First-principles data

* LaAgTiO4 (P4/nmm): r²SCAN formation enthalpy -2.81 eV per atom
* MnPt5Zn4 (P4/mmm): HSE06 formation enthalpy -0.74 eV per atom
* KVO3 (Pbcm): r2SCAN+U formation enthalpy -2.43 eV per atom; vs measured: formation enthalpy -1170 kJ/mol (orthorhombic)
* Ti4CBi2N (P-3m1): r²SCAN formation enthalpy -0.80 eV per atom